## EuLaZn3In (space group P3m1)
r2SCAN results
lowest optical phonon at the zone centre (negative if imaginary): 46.17 cm⁻¹

## Be3CdZn3Te7 (space group R3m)
PBEsol results
lowest optical phonon at the zone centre (negative if imaginary): 23.20 cm⁻¹
mean electronic relative permittivity: 8.372
mean lattice thermal conductivity at 300 K: 8.022 W/(m K)
lattice thermal conductivity across the c axis at 300 K: 9.471 W/(m K)
lattice thermal conductivity along the c axis at 300 K: 5.123 W/(m K)
mean lattice thermal conductivity at 300 K with a single isotope of each element: 8.487 W/(m K)